DFT results

the cubic ZrO₂ (110)/orthorhombic Si₂CN₄ (100) heterojunction was studied in r2SCAN+rVV10 with HSE06 band edges, where its E_v(ZrO₂) - E_v(Si₂CN₄) equals -1.09 eV and its E_c(ZrO₂) - E_c(Si₂CN₄) equals -1.86 eV.

tetragonal FeRh₃Al₄ (space group P4/mmm) was studied in r2SCAN, where its Weiss temperature equals -327 K.

trigonal HfSn₂Se₆ (space group P-3m1) was studied in rVV10, where its softest optical mode frequency at q = 0 (negative if unstable) equals 16.96 cm-1.

Ag2Co2NpS6 (space group C2/m) was studied in r2SCAN, where its distance between the nearest cobalt and sulfur atoms equals 2.29 Å, its distance between the nearest neptunium and sulfur atoms equals 2.66 Å and its distance between the nearest silver and sulfur atoms equals 2.73 Å.

Fe2GaSi (space group Pm-3m) was studied in r2SCAN, where its avg. Bader charge (Fe) equals -0.37 e, its avg. Bader charge (Ga) equals 0.34 e and its avg. Bader charge (Si) equals 0.40 e.

Measurements on CaSiF6 (tetragonal) find a formation enthalpy of -3.659 eV/atom (298.15 K). rhombohedral CaSiF₆ (space group R-3) was studied in HSE06, where its enthalpy of formation equals -3.7 eV per atom.

Within HSE06, monoclinic Cd₄SnGeO₈ (space group C2/m) (+1.5% biaxial strain in the (010) plane) is found to have a softest optical mode frequency at q = 0 (negative if unstable) of 59.30 cm-1.

Within r2SCAN, tetragonal Ca₂NiAl₄Sn₂ (space group I4/mmm) is found to have a ⟨V_Bader⟩(Ca) of 14.7 Å^3, a ⟨V_Bader⟩(Ni) of 28.9 Å^3, a ⟨V_Bader⟩(Al) of 12.1 Å^3 and a ⟨V_Bader⟩(Sn) of 41.5 Å^3.

Within PBEsol+DMFT at 600 K with a fixed double counting, monoclinic NbAs₂ (space group C2/m) is found to have a percentage of magnetic-ion-derived states at the poorer edge of the DMFT gap E_g, reported as 0 if E_g is zero or set by a wide band of 0.00 %.

The (101) surface of Ag6GeO4(SO4) (space group I41/amd) (ending in half a plane of Ag2O2 over 2 O) was studied in r2SCAN, where its surface energy σ equals 0.5 J/m².

rhombohedral Sr₇CaPd₂O₁₂ (space group R32) was studied in r2SCAN, where its bulk elastic modulus equals 107 GPa.

Within r2SCAN, MnAlB4 (space group P6/mmm) (no spin) is found to have a V/N of 8 A^3/atom.